| Formula | Symmetry | Case | Functional | Result |
|---|---|---|---|---|
| Dy2Tc2O7 | Fd-3m | at 300 K | r2SCAN | κph 3.3 W m⁻¹ K⁻¹; kL (no isotope scattering) 3.3 W m⁻¹ K⁻¹; lattice thermal conductivity including grain-boundary scattering (100 nm grains) 2.3 W m⁻¹ K⁻¹; lattice thermal diffusivity 1.2 mm²/s; isochoric volumetric heat capacity 2.66 MJ/(m³ K); heat-capacity-weighted phonon–phonon linewidth in per cent of frequency 3.8 |
| Ti3C2N | Immm | (001) surface, ending in half a plane of TiN over TiC | r2SCAN | electron work function 2.99 eV |
| monoclinic Po₃Se₄ | P2/c, no. 13 | - | r2SCAN+rVV10 | formation energy from the elements 0.01 eV atom⁻¹ |
| tetragonal BaPt₄In₄ | P4₂/nmc, no. 137 | - | r2SCAN | real relative permittivity (n² − k²) at 633 nm -8.9; imaginary part of the dielectric function at 633 nm 16 |
| monoclinic Rb₂BaV₃F₁₂ | C2/m, no. 12 | - | HSE06 | computed bandgap Eg for a single spin orientation 7.93 eV |
| MnF3 | Pm-3m | - | r2SCAN+U | 450 nm reflectance 38 %; 550 nm reflectance 78 %; 633 nm reflectance 61 %; 650 nm reflectance 57 % |
| monoclinic CaFe₂AmO₆ | P2₁, no. 4 | - | r2SCAN+U | formation energy from the elements -2.44 eV atom⁻¹ |
| tetragonal BaSr₂LaPt | P4/mmm, no. 123 | - | r2SCAN | volume per atom 43.8 Å3/atom |
| monoclinic GeIBr₂ | C2/m, no. 12 | pressurized to 4 GPa | MS1 | computed Eg^dir 2.491 eV |
| hexagonal Tb(0001) grown on hexagonal Dy(0001), coincidence cell 2 | - | - | r2SCAN+rVV10 | ideal work of separation (W_sep) 2.23 J/m²; shortest nearest-neighbour distance across the interface 3.18 angstrom; work function of the film minus that of the substrate 0.0109 eV |
| cubic AlCo₃ | Pm3̄m, no. 221 | (001) in-plane biaxial strain of +3%, no out-of-plane cell relaxation | PBEsol | magnetic moment 0.97 μ_B/atom |
| monoclinic VOF | P2/m, no. 10 | - | r2SCAN+U | average atomic basin volume of vanadium from Bader analysis 8.1 Å^3; average atomic basin volume of oxygen from Bader analysis 13.0 Å^3; average atomic basin volume of fluorine from Bader analysis 11.8 Å^3 |